Calculated properties

Crystal  Symmetry  Theory  Result
ZnIrSr<sub>4</sub>  C2/c  r2SCAN  unit-cell volume (24 atoms) 843.6 Å³
Cd<sub>6</sub>HgZn<sub>3</sub>S<sub>2</sub>Te<sub>8</sub>  P1  MACE-MPA-0 (machine-learned potential)  unit-cell volume 644.5 Å³; number of formula units Z 1
WNbSi  Fmmm  vdW-DF3-opt2  unit-cell volume 366.3 Å³; number of atoms in the cell 24
TiNb<sub>3</sub>CN<sub>2</sub>  Imm2  HSE06  unit-cell volume (Z = 2) 163.4 Å³
CrV<sub>2</sub>Si<sub>6</sub>  C222  r2SCAN  unit-cell volume 220.9 Å³; number of atoms in the cell 18; volume per atom 12.27 Å³
MnPd2In  Fm-3m  PET-OMat-S (machine-learned potential)  unit-cell volume (Z = 4) 264.0 Å³
InLaOSe<sub>2</sub>  Aem2  PBE0  unit-cell volume 462.4 Å³; number of formula units Z 4; volume per atom 23.12 Å³
TaS2  R-3m  r2SCAN+D3(BJ)  unit-cell volume (hexagonal axes, 18 atoms) 351.4 Å³
In2Mg  I4/mcm  r2SCAN+D3(BJ)-ATM  unit-cell volume (12 atoms) 293.7 Å³
MoRuP  P-62m  PBEsol  unit-cell volume (Z = 3) 120.0 Å³; volume per atom 13.33 Å³
CuIn3  Pnma  r2SCAN  unit-cell volume 346.6 Å³; number of atoms in the cell 16
SiBO<sub>3</sub>Cl  P2<sub>1</sub>  r2SCAN+rVV10  unit-cell volume (12 atoms) 191.6 Å³; volume per atom 15.97 Å³
ZrCdTe<sub>2</sub>I<sub>2</sub>  P-3m1  r2SCAN+D4  unit-cell volume (Z = 1) 205.2 Å³
Ge<sub>3</sub>SiO<sub>8</sub>  C2/m  rigid-ion Morse (force field)  unit-cell volume 219.3 Å³; number of formula units Z 2; volume per atom 9.139 Å³
Sn<sub>2</sub>Co<sub>2</sub>CuAg<sub>3</sub>  Amm2  CHGNet 0.3.0 (machine-learned potential)  unit-cell volume 266.1 Å³; number of atoms in the cell 16; volume per atom 16.63 Å³
LaCuOS  Cmme  r2SCAN  unit-cell volume 292.3 Å³; number of atoms in the cell 16; volume per atom 18.27 Å³